DFT results

Crystal & Symmetry & System & Method & Binding energy of the lowest direct exciton [eV] & Energy of the lowest bright exciton [eV] & Refractive index at 589 nm with excitons \\
\hline
NaScAs2O7 & C2 & -1% biaxial strain in the (001) plane & HSE06+BSE & 1.050 & 4.846 & 1.882 \\